DFT results

1. CsNaSn2Br6 [R3]: r2SCAN+rVV10 electron effective mass m* 0.63 m_e
2. Li2CuTaSe4 [P-42m]: r2SCAN+rVV10 electron effective mass m* 0.92 m_e
3. TlDyP2Se6 [P21]: r2SCAN+rVV10 electron effective mass m* 1.40 m_e
4. W3Se2S4 [P-6m2]: r2SCAN+rVV10 electron effective mass m* 0.45 m_e